r²SCAN gives the 121Sb Mössbauer effect in freieslebenite AgPbSbS3 a Sb Mössbauer shift δ (w.r.t. InSb) of -3.61 mm/s, a signed quadrupole coupling constant (QCC) of Sb of 11.25 mm/s, a Vzz(Sb) of -25.7 ×10²¹ V/m² and a Sb-site field-gradient asymmetry parameter of 0.31.
r2SCAN+rVV10 gives C20H20CuF6N4P (I-4) an average Bader volume of N of 13.8 Å^3, an average Bader volume of H of 6.2 Å^3, an average Bader volume of Cu of 13.3 Å^3, an average Bader volume of C of 10.8 Å^3, an average Bader volume of P of 2.2 Å^3 and an average Bader volume of F of 14.9 Å^3.
r²SCAN predicts that Ca2Mg5Zn4 (Immm) has a zinc 3d occupation number per atom of 10 and a zinc 3d band centre (filled states only, Fermi level at zero) of -7.47 eV.
r2SCAN+rVV10 gives BiSbTe (Pnma) (evaluated at temperature T = 600 K) a median mean free path of heat carriers of 5.6 nm, a median group speed of heat-conducting phonon modes of 1.2 km/s and a median τ of heat-carrying phonons of 5.3 ps.
GGA-PBEsol gives VTc2Si(001) surface (P4/mmm) a surface energy of 2.68 J/m^2.
r²SCAN gives Nb4SnC2As (P-6m2) a size of the As NMR quadrupolar coupling CQ of 31.3 MHz and a highest NQR transition frequency for As of 15.7 MHz.
HSE predicts that ZnSbAsO6 (P-31c) has a calculated Eg of 3.83 eV.
r²SCAN gives ZrMoN2 (Pnma) a compression modulus of 291 GPa.
r²SCAN gives Mg2Sb2S4BrCl (Cm) a lowest zone-center optical phonon frequency (negative if imaginary) of 46.35 cm⁻¹, a mean clamped-ion dielectric constant of 6.071 and a mean long-wavelength refractive index of 2.464.
r²SCAN predicts that Sr8Mn3N9 (P2_1/c) has a calculated Eg of 0.28 eV.
r2SCAN+U predicts that LaMnF7 (P21/c) has a Vzz(La) of -10.7 ×10²¹ V/m², a La-site field-gradient asymmetry parameter of 0.75, a size of the La NMR quadrupolar coupling CQ of 53.4 MHz, a highest NQR transition frequency for La of 10.8 MHz, a Vzz(Mn) of -0.32 ×10²¹ V/m² and a Mn-site field-gradient asymmetry parameter of 0.45.
r2SCAN with HSE06 band edges gives Si on Ga's site in Cu2Ga2Se3S (C2) (in the growth that favours it most) a formation energy (charge +1, Fermi level at VBM) of -0.05 eV, a formation energy (charge 0, Fermi level at VBM) of 1.47 eV and a formation energy (charge -1, Fermi level at VBM) of 3.29 eV.
r2SCAN+U+rVV10 predicts that NiCl2·4H2O (P2_1/c) has an energy above the convex hull of 0.0 meV/atom and a ρ_calc of 2.34 g/cm^3. Experiment gives NiCl2·4H2O (P21/c) a density of 2.217 g/cm³ (monoclinic, 295 K, flotation).
r²SCAN gives Gd2S3-type yttria (+1.6% equibiaxial strain in (001)) a CBM effective mass of 0.74 m₀.
r²SCAN gives diniobium nitride (Pnnm) a bare intraband plasma frequency ħω_p of 5.23 eV, a minimum unscreened ħω_p over polarizations of 4.75 eV, a lowest bulk plasmon energy of 20.60 eV, a percentage of solar radiation absorbed by an opaque slab of 43 %, a daylight transmittance of a 10 nm film of 22 % and a width of the hyperbolic frequency range of 0.00 eV.
GGA-PBEsol gives NbVPt8 (Cmmm) a formation energy of -0.34 eV per atom.
r2SCAN+rVV10 gives boron silicon oxide glass (B0.55Si0.45O1.725) (remark: a learned potential made the glass; the cells have voids; this method failed its lab check; its conductivities tend to be low) an Allen–Feldman thermal conductivity κAF at T = 100 K of 0.344 W/(m·K), an Allen–Feldman thermal conductivity κAF at T = 150 K of 0.470 W/(m·K), an Allen–Feldman thermal conductivity κAF at T = 200 K of 0.564 W/(m·K), an Allen–Feldman thermal conductivity κAF at T = 250 K of 0.637 W/(m·K), an Allen–Feldman thermal conductivity κAF at T = 400 K of 0.783 W/(m·K) and an Allen–Feldman thermal conductivity κAF at T = 500 K of 0.844 W/(m·K).
HSE gives CuIn3Bi3 (Fmm2) a near-Fermi-level density of states (DOS, window half-width ≈ 0.2 eV) of 0.412 states/eV per atom.
mBJ predicts that Cs2AgVS4 (Fddd) (cell and ions relaxed in r2SCAN+rVV10) has a calculated lowest direct bandgap of 1.88 eV.
r2SCAN+rVV10 predicts that CsNaTiBr6 (P312) has a calculated lowest direct bandgap of 2.03 eV.
r2SCAN+rVV10 gives AuTe2S (P-1) (evaluated at temperature T = 300 K) a median group velocity vg of the heat carriers in the direction of maximum thermal conductivity of 1.2 km/s and a median lifetime of heat-carrying phonons along the direction of highest thermal conductivity of 7.1 ps.
r2SCAN shifted to the HSE06 gap gives Ba2LaNbO6 (Fm-3m) a refractive index in the long-wavelength limit of 2.05, an ε∞ of 4.20, an optical constant n at 589 nm of 2.10, an Abbe's number of 30, a photon energy at which the direct absorption coefficient reaches 1 μm⁻¹ of 4.67 eV and a calculated onset–gap separation (E_onset − E_gap) of 0.14 eV.
r²SCAN predicts that LaNbN2 (Pnma) has a lanthanum 5d density of states at the Fermi energy per eV per lanthanum atom of 0.21, a lanthanum 4f density of states at the Fermi energy per eV per lanthanum atom of 0.085, a niobium 4d density of states at the Fermi energy per eV per niobium atom of 0.69 and a nitrogen 2p density of states at the Fermi energy per eV per nitrogen atom of 0.10.
r2SCAN+rVV10 predicts that Ba3In2As4 (C2/c) (evaluated at temperature T = 300 K) has a frequency below which phonons contribute 50% of κL in 100 nm grains of 33 cm⁻¹ and a frequency below which phonons contribute 90% of κL in 100 nm grains of 93 cm⁻¹.
r²SCAN gives CuAu9In2 (P4/mmm) a Fermi-level density of states of 0.29 per eV per atom.
r²SCAN predicts that B2 TiCo (Pm-3m) has a mean phonon frequency ⟨ω⟩ for Ti atoms of 235 cm⁻¹ and a mean phonon frequency ⟨ω⟩ for Co atoms of 182 cm⁻¹.
r²SCAN predicts that Ba2Nb2TeO10 (Pbca) has a stiffness coefficient c44 of 33.1 GPa, a stiffness coefficient c55 of 67.2 GPa and a stiffness coefficient c66 of 41.1 GPa.
r²SCAN predicts that YGa3Al2 (P-3m1) has a formation energy of -0.33 eV per atom.
r2SCAN with HSE06 band edges gives a native vanadium interstitial in tetragonal zircon BVO (I4_1/amd) (in the growth limit that most favours this defect) (remark: further charges may be stable) a formation energy (charge +5, Fermi level at VBM) of -8.93 eV, a formation energy (charge +4, Fermi level at VBM) of -7.47 eV, a formation energy (charge +3, Fermi level at VBM) of -5.72 eV and a formation energy (charge +2, Fermi level at VBM) of -3.40 eV.
r²SCAN gives Sr2Ca3P4 (P2_1/c) a stiffness coefficient c46 of 9.5 GPa.
SevenNet-0 (machine-learned potential) predicts that Zn5S4Se (Cm) has an isotropic shear modulus μ (Hill approximation) of 28.93 GPa, a Young's modulus (Voigt–Reuss–Hill average) of 76.05 GPa, a polycrystalline Poisson's ratio ν (Hill average) of 0.314, a longitudinal sound speed in the polycrystalline material of 5.013 km/s, an isotropic aggregate VS of 2.610 km/s and a Debye temperature ΘD from the average sound velocity of 315.8 K.
LDA gives a substitutional Re impurity at the Mn site (site 1 of 2) in Ti4Mn3Rh (Pmmm) (1 out of 12) a near-Fermi-level density of states (DOS, window half-width ≈ 0.4 eV) of 0.923 states/eV per atom, a near-EF spin polarization of -22.41 %, a total magnetic moment per cell of 3.579 μ_B and a maximum local spin moment of 0.638 μ_B.